[PBEsol] NaSbSe2 (C2/m): volume of the conventional unit cell = 202.2 Å³, number of formula units Z = 2
[PET-OMat-S (machine-learned potential)] CaO4SrV (I4mm): unit cell volume = 185.1 Å³, number of formula units Z = 2, volume per atom = 13.22 Å³
[MACE-MPA-0 (machine-learned potential)] Ba2ZrNbO6 (P4/mmm): unit cell volume (Z = 1) = 148.7 Å³
[PBEsol] Pd3W (P4/mmm): volume of the unit cell = 58.87 Å³, number of atoms in the cell = 4, volume per atom = 14.72 Å³
[PBE] Cu2RbSi (P-6m2): unit-cell volume = 96.92 Å³, number of atoms in the cell = 4, volume per atom = 24.23 Å³
[r²SCAN+rVV10] Ge2Se5 (C2221): cell volume = 1563 Å³, number of atoms in the cell = 56
[HSE06] AuCa2Pd3 (R-3m): unit cell volume (hexagonal axes) = 353.9 Å³, number of formula units Z = 3
[MACE-MPA-0 (machine-learned potential)] C2Co3Mg2Ni3 (P-4m2): unit cell volume (10 atoms) = 108.6 Å³, volume per atom = 10.86 Å³
[EAM (force field)] TaMo3 (Immm): volume of the conventional unit cell = 128.9 Å³, number of formula units Z = 2
[r²SCAN] columbite O2Ti: cell volume = 122.5 Å³, number of formula units Z = 4
[HSE06] MgO3Zn2 (Cc): volume of the conventional unit cell (Z = 4) = 285.4 Å³
[r²SCAN] GeTe2 (P-3m1): unit cell volume (Z = 1) = 82.79 Å³, volume per atom = 27.60 Å³